Calculated properties

* VCoO₃ (#2): r2SCAN+U enthalpy of formation -2.0 eV/atom
* AlNaSiO₄ (#146), ISPIN = 1: r2SCAN+U enthalpy of formation -3.0 eV/atom; vs measured: AlNaSiO4 (carnegieite): formation enthalpy = -2104.3 kJ/mol (298 K)
* RuCsCl₆ (#166): r2SCAN r²SCAN-calculated μ_0M_s 0.00 T
* Bi₂AuBa₂Li (#187): HSE06 magnetization M 0.0 Bohr magnetons per atom
* delafossite CrAgO₂: r2SCAN+U electron density-of-states effective mass 1.23 mₑ, minimum interband spacing to the next-higher band over near-edge electron states 0.63 eV, m*_e along the lightest axis 0.55 mₑ, heaviest principal electron mass 1.30 mₑ, interband spacing to the next-higher band at the electron band edge 1.25 eV, hole density-of-states effective mass 14.20 mₑ
* IrRhLi₂ (#62): r2SCAN+rVV10, from the Fermi surface mean plasma frequency 7.24 eV
* Ga₃In (#166): PET-OMAD, harmonic (on a structure that the potential relaxed and DFT didn't) lowest Γ-point optical phonon frequency from a machine-learned potential (negative if imaginary) 45 cm-1, MLIP highest zone-center phonon frequency without the non-analytical correction 187 cm-1, lowest phonon frequency at cell-doubling wavevectors from a machine-learning potential (negative if imaginary) -37 cm-1, largest imaginary phonon frequency from a machine-learning potential (given as negative, 0 if none) -37 cm-1, MLIP maximum phonon frequency 187 cm-1
* TiPdBa₂O₆ (#225): a calculation of effective masses (r2SCAN on HSE06's structure, without spin-orbit coupling) hole effective mass in the lightest direction 3.719 mₑ, largest principal effective mass of holes 3.719 mₑ, separation ΔE between the top valence band and the next lower band at the hole band edge 0.00 eV
* 3R-MoTe2 (R3m), sheet, 1 layer: PBE+D2 cleavage energy E_cl 0.5 J m⁻²
* calcite-type ZnCO₃: PW91 electron band mass 0.69 mₑ
* NiMnTiSb (#129): r2SCAN+rVV10 (remark: the magnetic order is undecided) maximum local moment m_max 3.31 μ_B, μ_0M 0.42 T, Fermi-level spin polarization magnitude 29 %, energy gain of the FM state over the most stable alternative spin configuration 2 meV per magnetic atom
* InSbSeTe₂ (#160), two-dimensional crystal, number of layers: 1: PBE+D3(BJ) cleavage energy E_cl 0.5 J m⁻²
* Zr₅Sb₃ (#193), compare: elements: PBE volume per atom (PBE) 22.64 Å^3/atom, formation energy (DFT-PBE) -0.677 eV/atom, maximum atomic magnetic moment (PBE) 0.00 μ_B
* AlNb₂C (#194), keeping the Nb₂SC lattice: AM05 DOS near E_F (about ±0.2 eV) 0.325 states/eV per atom
* Sr2Pt2Cd (Immm): r2SCAN, for the best-conducting or the mean polarisation ħω_p of the lowest plasmon (most conductive polarisation or polarisation average) 8.63 eV
* Cd4Hg2S3Se3 (P3m1): PET-OMat-S (machine-learned potential) B_0 47 GPa
* Ni₂CaSi₂ (#139), keeping the LaNi₂Si₂ lattice: PBEsol electrical resistivity at 300 K 16 μΩ-cm
* graphite (C) (#194), two-dimensional crystal, 2-layer-thick film: r2SCAN+rVV10 cleavage energy E_cl 0.4 J m⁻²
* hcp Ti, at a pressure of 6 GPa: PBEsol (remark: without LO-TO splitting) highest Γ-point phonon frequency 222 cm-1
* AgLuSe₂ (#164): r2SCAN+rVV10 magnetization M 0.0 Bohr magnetons per atom
* Mo₃Ti (#123): EAM (force field) min. optical phonon freq. at Γ (imag. as negative) 152.3 cm-1
* SiC (#156), under biaxial strain of -1.5% in the (0001) plane: PBEsol theoretical minimum direct energy gap 1.973 eV; vs measured: unstrained SiC (cubic, F-43m): smallest direct gap = 6.0 eV (300 K)
* YBeBr (P-3m1): PBE theoretical density 3.85 g/cm³, ΔE vs. competing phases 21 meV/atom, atomisation energy per atom 4.00 eV/atom, DOS at E_F 0.74 per eV per atom
* NbNaBr₂Cl₆ (#2), gap: HSE06, wavelength: 633, thickness: 500: r2SCAN with independent particles and HSE06's gap, at 633 nm real part of the refractive index at 633 nm (provided the direct gap exceeds the photon energy) 2.20, Δn at 633 nm (for hν < direct E_g) 0.534